Calculated properties

Al by DFT (r2SCAN) (remark: doubtful) => mean Fermi velocity 15.24 10⁵ m/s
La2NaO6Ta (I4/m, no. 87) by DFT (r2SCAN) => formation energy -3.27 eV per atom